Simulation summary

BaSr3Ni in I4mm, No. 107
functional: r2SCAN+rVV10
C_abs/V of a small sphere in water (400–700 nm): 40 μm²/μm³
C_abs/V of a small sphere in water (700–1350 nm): 7.7 μm²/μm³

Y3ScIr4 in P4/mmm, No. 123
functional: r2SCAN
C_abs/V of a small sphere in water (400–700 nm): 24 μm²/μm³
C_abs/V of a small sphere in water (700–1350 nm): 4.2 μm²/μm³

CrFe in P4/nmm
functional: r2SCAN
C_abs/V of a small sphere in water (400–700 nm): 8.8 μm²/μm³
C_abs/V of a small sphere in water (700–1350 nm): 3.1 μm²/μm³

Y3Rh2In4 in P-6, No. 174
functional: r2SCAN
C_abs/V of a small sphere in water (400–700 nm): 15 μm²/μm³
C_abs/V of a small sphere in water (700–1350 nm): 5.9 μm²/μm³

YAg4Au in F-43m
functional: r2SCAN
C_abs/V of a small sphere in water (400–700 nm): 22 μm²/μm³
C_abs/V of a small sphere in water (700–1350 nm): 6.9 μm²/μm³

Sc5Ni4Ir in P4/mmm, No. 123
functional: r2SCAN
C_abs/V of a small sphere in water (400–700 nm): 21 μm²/μm³
C_abs/V of a small sphere in water (700–1350 nm): 7.5 μm²/μm³

Ba2SrSb2 in P4/mbm, No. 127
functional: r2SCAN+rVV10
C_abs/V of a small sphere in water (400–700 nm): 9.9 μm²/μm³
C_abs/V of a small sphere in water (700–1350 nm): 3.4 μm²/μm³

Ba2Pd3PtGa4 in P-4m2
functional: r2SCAN
C_abs/V of a small sphere in water (400–700 nm): 30 μm²/μm³
C_abs/V of a small sphere in water (700–1350 nm): 4.5 μm²/μm³

W3B in Cmcm, No. 63
functional: r2SCAN
C_abs/V of a small sphere in water (400–700 nm): 10 μm²/μm³
C_abs/V of a small sphere in water (700–1350 nm): 4.1 μm²/μm³

CaAu6Al3 in P1, No. 1
functional: r2SCAN
C_abs/V of a small sphere in water (400–700 nm): 18 μm²/μm³
C_abs/V of a small sphere in water (700–1350 nm): 3.1 μm²/μm³

VW4Si10 in I4/mmm, No. 139
functional: r2SCAN
C_abs/V of a small sphere in water (400–700 nm): 4.2 μm²/μm³
C_abs/V of a small sphere in water (700–1350 nm): 2.4 μm²/μm³

Mg6PtAg in R-3m, No. 166
functional: r2SCAN
C_abs/V of a small sphere in water (400–700 nm): 15 μm²/μm³
C_abs/V of a small sphere in water (700–1350 nm): 5.5 μm²/μm³